Computed values

Formula, Space group, Case, Theory, Remark, Result
InMo3S3, P63/m, -, r²SCAN, -, mass per unit volume 5.69 g/cm3
Ba2Li4Sn2SeS5Te2, Cm, -, vdW-DF, -, calculated minimum direct band gap 1.789 eV
Ag2IrCl6, R-3, -, r²SCAN+D3(BJ), -, density of electronic states g(E) within roughly 0.2 eV on either side of the Fermi level 0.971 states/eV per atom; isotropic shear modulus μ (Hill approximation) 9.16 GPa; VRH Young's modulus 24.27 GPa; elastic modulus C11 50.90 GPa; elastic modulus C12 32.16 GPa; elastic modulus C13 10.60 GPa
WCrRhIr, Pmmm, -, r²SCAN, -, perceptual lightness L* 83; colour parameter a* 0.00; yellowness (b*) 0.00; chroma C* 1
AgIn(SO4)2, C2/m, "interstitial Ag, in the growth that favours it most", r²SCAN with HSE06 band edges, -, formation energy with the Fermi level at midgap 1.43 eV
BNbO4, F-43m, +1% biaxial strain in the (001) plane, HSE06, -, calculated band gap Eg 5.98 eV
orthorhombic indium tungstate, -, "+3% biaxial strain parallel to (001), zero out-of-plane strain", HSE06, -, "calculated minimum direct band gap 5.840 eV; energy relative to the unstrained structure 12.94 meV/atom; average in-plane normal stress (+ tensile, − compressive) 3.785 GPa"
BaBi(SeO3)2Cl, Cmc2_1, -, r²SCAN, signs depend on the cell's orientation, r33^ion -6.06 pm/V; r51^ion -6.45 pm/V; r42^ion -2.01 pm/V; r23^ion -0.26 pm/V; r13^ion -0.47 pm/V